With CHGNet 0.3.0 (machine-learned potential), we obtain for perovskite-type Rh3CeB a B0 of 205 GPa.

With DFT-r2SCAN, we obtain for MgGa2HfN4 (space group R-3m) a B0 of 186 GPa.